Computed values

Nd2MnN2 in I4/mmm, double counting: following, bands: r2scan, kelvin: 600 | r2SCAN+DMFT at 600 K | relative change in resistivity for a tenfold reduction in the assumed scattering rate 39 % | S²σ (paramagnetic, DMFT, T = 600 K) 1.8 μW/(cm K²) | paramagnetic-state electron thermal conductivity at 600 K from dynamical mean-field theory 10.1 W m-1 K-1